Simulation summary

Co2AgCu2 in I4mm by DFT (r2SCAN) → volume of the conventional unit cell (10 atoms) 124.7 Å³
tetragonal KMnP in #129 by PET-OMat-S (machine-learned potential) (remark: not the ground state) → volume of the conventional unit cell 154.6 Å³, number of atoms in the cell 6
cubic Li2Ir2Zn3Ga in #224 by DFT (r2SCAN) → volume of the conventional unit cell (16 atoms) 214.9 Å³, volume per atom 13.43 Å³
cubic GaSb by DFT (r2SCAN) → volume of the conventional unit cell 230.7 Å³, number of atoms in the cell 8
spinel MnV2O4 by CHGNet 0.3.0 (machine-learned potential) → volume of the conventional unit cell (Z = 8) 657.2 Å³
alpha-Sm by SCAN → volume of the conventional unit cell (hexagonal axes) 296.6 Å³, number of atoms in the cell 9
monoclinic HfPt2Se6 in #12 by r2SCAN+rVV10 → volume of the conventional unit cell (18 atoms) 414.5 Å³
hexagonal WRu5 in #189 by r2SCAN+rVV10 → volume of the conventional unit cell 82.60 Å³, number of formula units Z 1
cubic PtPS in #198 by DFT-PBEsol → volume of the conventional unit cell 194.4 Å³, number of atoms in the cell 12, volume per atom 16.20 Å³
triclinic NiCoSe6 in #2 by DFT (r2SCAN) → volume of the conventional unit cell 158.4 Å³, number of atoms in the cell 8
hexagonal BaMo3Te3 in #176 by optB88-vdW → volume of the conventional unit cell 379.3 Å³, number of atoms in the cell 14
orthorhombic Rb2TlKH4 in #65 by DFT (r2SCAN) → volume of the conventional unit cell (Z = 2) 379.3 Å³
trigonal NaPbCuF6 in #149 by DFT (r2SCAN) → volume of the conventional unit cell 130.6 Å³, number of atoms in the cell 9
orthorhombic MgSnAsP in #24 by r2SCANh → volume of the conventional unit cell 417.6 Å³, number of atoms in the cell 16
In4BN4As in R3m by r2SCAN+rVV10 → volume of the conventional unit cell (hexagonal axes, 30 atoms) 475.8 Å³
cubic Cs2RbPF6 in #225 by DFT-PBEsol → volume of the conventional unit cell (40 atoms) 794.9 Å³